First-principles data

r2SCAN+U predicts that CdNi2F9 (P3) has a net magnetic moment of 3.0 μB per formula unit.

r2SCAN meta-GGA gives Fe5MnPd2 (Pmmm) (remark: another spin order may be lower) a net moment of 19.17 μB/formula unit.

HSE06 hybrid DFT gives CoFe3Mn (Cm) (remark: another spin order may be lower) a magnetic moment of 13.51 μB/formula unit.

vdW-DF-cx gives Fe3Se4V (P-43m) (remark: another spin order may be lower) a magnetic moment of 8.84 μB per formula unit.

DFT-LDA gives Al4CoPt2 (P4/mmm) (remark: another spin order may be lower) a net moment of 0.66 μB/formula unit.

r2SCAN meta-GGA predicts that KAlMo2O8 (R-3) has a total spin moment of 0.00 μB/formula unit.

r2SCAN meta-GGA gives Mg3MnNi8 (R3m) (remark: the magnetic order is undecided) a magnetic moment of 7.45 μB per formula unit.

r2SCAN meta-GGA gives CoOsP (Pnma) (remark: the magnetic order is undecided) a total magnetic moment per formula unit of 0.00 μB.

r2SCAN meta-GGA gives La4PtSi4Sr (Cmcm) a net magnetisation of 0.00 μB per formula unit.

r2SCAN meta-GGA predicts that Co3H5Ti2V (P4/nmm) (remark: the magnetic order is undecided) has a net moment of 5.52 μB/formula unit.

r2SCAN+rVV10 gives AsCd2Sb (Pca2_1) a total magnetic moment of 0.00 μB/formula unit.

r2SCAN meta-GGA predicts that Mg4O16Ti5Zr (P1) has a total magnetization per formula unit of 0.00 μ_B.

r2SCAN+rVV10 gives Cl5NiRb2 (I4mm) a magnetic moment of 1.00 μB per formula unit.

r2SCAN meta-GGA predicts that Mg3Au (P-3c1) has a net moment per formula unit of 0.00 μB.

r2SCAN+D3(BJ) predicts that S8TiV2Zr (C2/m) (remark: another spin order may be lower) has a magnetic moment of 2.02 μB/formula unit.

r2SCAN+rVV10 predicts that CuH2O12Se4Sr2 (P-1) has a magnetic moment per formula unit of 0.00 μB.

r2SCAN+U+rVV10 gives Ba2Cl6Ni (P2_1/c) a net moment of 0.00 μB/formula unit.

r2SCAN meta-GGA gives CoNi3Ge4 (Pm) (remark: the magnetic order is undecided) a magnetic moment per formula unit of 0.00 μB.

r2SCAN+rVV10 gives Co3Ga2 (P4/mmm) (remark: the magnetic order is undecided) a magnetic moment per formula unit of 2.42 μB.

r2SCAN+rVV10 predicts that F8Ge2Ti (P2_1/c) has a magnetic moment per formula unit of 0.00 μB.

optB88-vdW gives MnZn3Pt12 (Im-3m) (remark: another spin order may be lower) a magnetic moment of 3.8 μB/formula unit.

r2SCAN meta-GGA gives Co3In2Nb (P4/mmm) a magnetic moment per formula unit of 0.00 μB.

r2SCAN meta-GGA predicts that AlNdSi2 (P-3m1) (remark: another spin order may be lower) has a total magnetization per formula unit of 3.33 μ_B.

r2SCAN+rVV10 predicts that CaMnHgP2 (P21/m) has a magnetic moment of 0.00 μB/formula unit.

r2SCAN meta-GGA gives CaGeMn (P4/nmm) a total spin moment per formula unit of 0.00 μB.

r2SCAN meta-GGA gives CP2Sr2Y2 (P4mm) (remark: the magnetic order is undecided) a net moment of 0.13 μB/formula unit.

HSE06 hybrid DFT gives O2PrRb (R-3m) (remark: other calculations of this phase find no net moment) a total magnetic moment per formula unit of 2.0 μB.

r2SCAN meta-GGA gives Mg3Se2Te (Cmc2_1) a total magnetic moment of 0.00 μB/formula unit.

r2SCAN meta-GGA predicts that AgBa2Co3O6 (Fmmm) has a total spin moment of 0.00 μB/formula unit.

r2SCAN meta-GGA predicts that AsCdP (I2_12_12_1) has a magnetic moment of 0.00 μB/formula unit.

r2SCAN meta-GGA predicts that AsLiMn (P4_2/mmc) has a magnetic moment per formula unit of 0.00 μB.

DFT (PBE) predicts that full-Heusler NiRh2Sn has a total magnetization per formula unit of 1.02 μ_B.